2H-MoS2 (space group P63/mmc), electrons | r2SCAN+SOC (remark: The undoped crystal's own electrons and holes change the coefficient by 10 μV/K or more up to 10¹⁸ per cm³ at 900 K, and the second set's often at heavier doping and lower temperature too. Those values hang on the gap, and on giving electrons and holes the same relaxation time. r2SCAN usually makes a gap too narrow. HSE06 gives these bands a gap of 1.46 eV) | Seebeck coefficient at 300 K and a carrier concentration of 1e+18 cm⁻³: -644 uV/K | Seebeck coefficient at 300 K and a carrier concentration of 1e+19 cm⁻³: -447 uV/K | Seebeck coefficient at 300 K and a carrier concentration of 1e+20 cm⁻³: -257 uV/K | Seebeck coefficient at 300 K and a carrier concentration of 1e+21 cm⁻³: -94 uV/K